First-principles data

Calculations on Sc$_7$ZrO$_4$ (space group R3m, No. 160) with DFT-r2SCAN yield a bulk resistivity at room temperature of 138.6 μΩ-cm.
With PBEsol+DMFT, we obtain for CrP$_2$Se$_6$ (space group R3, No. 146) ((0001) biaxial strain, ε = +1.5%) a largest lasting magnetic moment of any d shell in the paramagnetic regime of 2.877 Bohr magnetons and a largest instantaneous d-shell moment m$_{inst}$ of 3.209 Bohr magnetons.
With DFT-r2SCAN, we obtain for CdHg$_4$Te$_5$ (space group Imm2, No. 44) an atomic volume of 35.5 Å³ per atom.
With r2SCAN+rVV10, we obtain for CuCd3AlTe5 (space group P1) an atomic volume of 31.3 Å³ per atom.
With TASK, we obtain for AgCd$_2$GaS$_4$ (space group Pmn2$_1$, No. 31) a calculated energy difference ΔE$_g$ between the smallest direct and fundamental band gaps in TASK of 0.00 eV.
Calculations on La$_2$AlCd (space group P4/mmm, No. 123) with DFT-r2SCAN yield an atomic volume of 29.0 Å³ per atom.
With r2SCAN+rVV10, we obtain for C$_{19}$H$_{20}$Ru (space group P$\bar{1}$, No. 2) a per-atom electron population of the occupied Ru(4d) states of 6.9, a VBM-referenced center of mass of the occupied Ru 4d partial DOS of -1.04 eV, a per-atom electron population of the occupied C(2p) states of 3.1, a VBM-referenced center of mass of the occupied C 2p partial DOS of -5.82 eV, a per-atom electron population of the occupied H(1s) states of 0.7 and a VBM-referenced center of mass of the occupied H 1s partial DOS of -6.17 eV.
With DFT-r2SCAN, we obtain for CrNiSb$_2$ (space group P$\bar{3}$m1, No. 164) a Cr-site μ$_{spin}$ magnitude (incl. SOC) of 3.46 Bohr magnetons.